formula; symmetry; theory; result
FeCsO₂; No. 15; r2SCAN+rVV10; volume of the conventional unit cell (16 atoms) 319.5 Å³
TaNbCN; P-6m2; PET-MAD-S 1.6 (machine-learned potential); "volume of the conventional unit cell 89.83 Å³; number of atoms in the cell 8"
CuZn6O7; Imm2; MACE-MPA-0 (machine-learned potential); volume of the conventional unit cell (28 atoms) 346.8 Å³
GaAsSe; P-3m1; r2SCAN+rVV10; "volume of the conventional unit cell 290.3 Å³; number of atoms in the cell 12"
GaMg₅; No. 155; r2SCAN; volume of the conventional unit cell (hexagonal axes, 18 atoms) 380.1 Å³
RhMo₂Nb₂Ta; No. 107; PET-MAD-S 1.6 (machine-learned potential); volume of the conventional unit cell (Z = 4) 395.8 Å³
NaMg3ZnPAs2; Pmm2; PET-OMat-S+D3(BJ) (machine-learned potential); "volume of the conventional unit cell 171.9 Å³; number of formula units Z 1"
VCoGe; Pnma; PBEsol; "volume of the conventional unit cell 149.3 Å³; number of formula units Z 4"